First-principles data

Y2Rh3Ir (No. 166) was studied in r²SCAN, where its real dielectric function ε1(633 nm) equals -13 and its Im(ε) at 633 nm equals 30.
Within r²SCAN, Sc6MgAl3 (No. 11) is found to have an electronic density of states at the Fermi level N(EF) of 0.78 per eV per atom.
amorphous Zr0.61Al0.39O0.829N0.651 was studied in r2SCAN+rVV10 (remark: a learned potential made the glass; this method failed its lab check; its conductivities tend to be low), where its κAF at 600 K equals 1.19 W m-1 K-1.
CsRbHCl (No. 160) was studied in PET-OMat-S (machine-learned potential), where its Hill-averaged shear modulus GH equals 6.15 GPa, its polycrystalline Young's modulus (Hill) equals 15.49 GPa, its elastic stiffness constant C11 equals 17.15 GPa, its elastic stiffness constant C12 equals 6.25 GPa, its elastic stiffness constant C13 equals 7.96 GPa and its elastic stiffness constant C33 equals 18.54 GPa.
Sr2CeCrO6 (No. 14) was studied in r2SCAN+U, where its Curie temperature TC equals 22 K, its MFA critical temperature Tc equals 33 K, its Curie-Weiss temperature θCW equals 33 K, its magnon band width equals 24 meV, its spin stiffness D equals 33 meV Å² and its exchange stiffness A equals 0.20 pJ/m.
Ba2YPt4Sn3 (No. 115) was studied in r²SCAN, where its electronic density of states N(EF) with SO coupling equals 0.49 per eV per atom.
Within GGA-PBEsol, TiAuAl (No. 216) is found to have a Hill-averaged Poisson ratio of 0.305, a vL (polycrystal) of 5.036 km s⁻¹, a transverse elastic wave velocity in the polycrystal of 2.666 km s⁻¹ and a Debye temperature from elastic constants of 336.2 K.
Within r²SCAN, TiPt6Al (No. 123) is found to have a bulk modulus B of 252 GPa.
The (041) surface of ScSi3 (Cmcm) was studied in r²SCAN, where its surface formation energy equals 1.1 J m⁻².
Within r2SCAN+rVV10, Zn3O2Se (No. 136) is found to have a ρ of 5.56 g/cc, an energy relative to competing phases of 114 meV atom⁻¹ and a cohesive energy per atom of 3.51 eV per atom.
Within r2SCAN+U, NiCr2TiO6 (No. 146) (at 300 kelvin) is found to have a cubic anharmonicity of the forces at classical thermal amplitudes as a percentage of the harmonic term of 14, a Γ_4ph as a percentage of Γ_total for heat-carrying phonons of 3 and a Wigner coherence term as a percentage of total κL of 1.
Within r2SCAN+rVV10, Ta(110) on a Hf-terminated SrHfO3(101) substrate (remark: this method failed a lab check: a work of adhesion's change between two substrates) is found to have an ideal work of separation of 1.99 J m⁻², a min(W_sep, 2γ_metal) of 1.99 J m⁻² and a contact angle of 108 °.